Crystal	Space group	Theory	Result
InGa3O6	Cm	r²SCAN	electronic permittivity 3.88; ionic permittivity 9.99; refractive index 1.97; birefringence 0.055; reflectance below the gap 0.107; electronic polarisability 13.7 Å³ per formula unit
Cu5Pd12Sr2	R-3m	r²SCAN	electrons per atom (filled shells, Pd 4d) 9.5; band centre from the Fermi level (filled shells, Pd 4d) -2.42 eV; electrons per atom (filled shells, Cu 3d) 9.8; band centre from the Fermi level (filled shells, Cu 3d) -2.14 eV
GaPdLaN	P4/nmm	r²SCAN	states at the Fermi level per eV per atom of its element (La 5d) 0.35; states at the Fermi level per eV per atom of its element (La 4f) 0.062; states at the Fermi level per eV per atom of its element (Pd 4d) 0.20; states at the Fermi level per eV per atom of its element (Ga 4s) 0.077; states at the Fermi level per eV per atom of its element (Ga 4p) 0.32; states at the Fermi level per eV per atom of its element (N 2p) 0.13
K3NpO6	P2_1/c	r²SCAN	mean on site force constant (K) 45 N/m; mean on site force constant (Np) 842 N/m; mean on site force constant (O) 175 N/m